formula, symmetry, case, functional, remark, result
monoclinic dimagnesium tricarbide, C2/m, "magnesium-site lead (Pb_Mg), 12.5% Pb doping", HSE06 hybrid DFT, -, theoretical largest gap near E_F 1.575 eV; theoretical electronic gap between occupied and empty levels 1.575 eV
film of NiSb (10-10) (P6_3/mmc) on HfO2 (001) (P4_2/nmc), -, -, r2SCAN+rVV10, -, shortest distance across the interface 2.74 Å; interface dipole (ID) -0.54 eV
trigonal Rb3NaBe2H8 (rubidium sodium beryllium hydride), P-3m1, -, HSE06 hybrid DFT, -, theoretical E_g 5.5 eV
monoclinic Pd3CrTe8 (palladium chromium telluride), C2/m, -, r2SCAN+rVV10, -, E_exf per unit area 33.5 meV/Å²; exfoliation energy E_exf 157 meV per atom; exfoliation energy without layer relaxation 40.9 meV/Å²; monolayer density of states at the Fermi level 0.17 per eV per atom; monolayer work function 5.01 eV
tetragonal Sr2Pt3ZnSi4 (strontium platinum zinc silicide), P-4m2, -, r2SCAN meta-GGA, -, absorptive part of the interband relative permittivity at 3 eV 8.0; absorptive part of the interband relative permittivity at 5 eV 7.3
tetragonal intermetallic NdZnIn3, I4mm, -, PET-OMat-S (machine-learned potential), -, bulk modulus K 53 GPa
monoclinic InSb3STe2Se3, Cm, -, r2SCAN+D3(BJ), -, hole effective mass m_h* harmonically averaged over directions 0.474 m0; frequency of the highest optical mode at Γ in the computed cell 216.4 cm-1; energy relative to the composition-weighted average of InSb3STe5 and InSb3SSe5 in their Cm forms -0.839 meV per atom
skippenite (Bi2TeSe2), R-3m, "F on Se's site, in the growth that favours it most", r2SCAN+rVV10 with HSE06 band edges, further charges may be stable, defect formation energy E^f for a mid-gap Fermi level 0.57 eV
orthorhombic Ca2Ru2Rh3B4 (calcium ruthenium rhodium boride), Fmmm, -, r2SCAN meta-GGA, -, magnitude of the Ru quadrupole coupling constant 147 MHz; highest NQR transition frequency for Ru 42.4 MHz; EFG V_zz (B) 1.07 ×10²¹ V/m²; η of the EFG at B 0.11; magnitude of the B quadrupole coupling constant 1.05 MHz; highest NQR transition frequency for B 0.525 MHz
tetragonal intermetallic Y5Ru4Cu, P4/mmm, -, r2SCAN meta-GGA, -, bulk modulus K 105 GPa
orthorhombic ordered Mg0.5Zn0.5S (010) surface, Pnma, 3.7 Å thick film, r2SCAN+D3(BJ)-ATM, "doubtful: the cells may differ in a second way, such as a distortion that only some of them made, so their differences needn't come from the stated change", E_vac − E_CBM 2.9 eV
tetragonal SrAgSb2 (strontium silver antimonide), P4/nmm, -, r2SCAN+rVV10, -, formation energy per atom -0.6 eV/atom
tetragonal Pd4AuGaP (palladium gold gallium phosphide), P4/mmm, -, HSE06 hybrid DFT, -, mean atomic volume 15 Å³/atom
CaTi3O7, P21/m, -, r2SCAN meta-GGA, -, magnetization M 0.0 μ_B/atom
FeRh6Al, C2/m, -, r2SCAN meta-GGA, -, log-log slope of magnetic moment versus volume 0.84; bulk modulus of elasticity 241 GPa
KLaS2, R-3m, Cl on S's site, r2SCAN+rVV10 with HSE06 band edges, -, (+/0) level relative to the valence band maximum 3.42 eV; (+/0) level's depth below the conduction band minimum 0.07 eV